DFT results

crystal & space group & functional & remark & result \\
\hline
Y5SbTe4 & I4/mmm & r2SCAN+rVV10 & - & magnetic moment 0.00 μB/formula unit \\
CeRh3 & Pm-3m & PBE0 & - & magnetic moment 0.00 μB/formula unit \\
Ta3Re2Au5 & P4/mmm & DFT (r2SCAN) & - & total magnetic moment 0.00 μB/formula unit \\
CrB & Cmcm & DFT (PBEsol) & - & magnetic moment per formula unit 0.00 μB \\
Zr2CuGa3 & Cm & DFT (r2SCAN) & - & total spin moment 0.00 μB per formula unit \\
CaCoN & P42/mmc & DFT (r2SCAN) & - & net moment 0.00 μB per formula unit \\
TmO(OH) & P21/m & optB86b-vdW & 4f moments left out & net magnetic moment per formula unit 0.00 μB \\
EuNi2Al3 & Cmcm & PBE+U & another spin order may be lower & total spin moment 7.18 μB/formula unit \\
Rb3ErV2O8 & P-3m1 & PBEsol+SOC & not the ground state & total magnetic moment 2.85 μB per formula unit \\
HfZr2Ta3Mn6 & Cmmm & DFT (PBEsol) & doubtful: it relaxed to a cell whose proportions differ from the given one's by over 8%; another spin order may be lower & net moment 1.12 μB per formula unit \\
Mn3NiP4O16 & Pm & PBE+U & - & magnetic moment 13.01 μB per formula unit \\
spinel ZnCr2S4 & Fd-3m & r2SCANh & - & total magnetic moment 6.00 μB/formula unit \\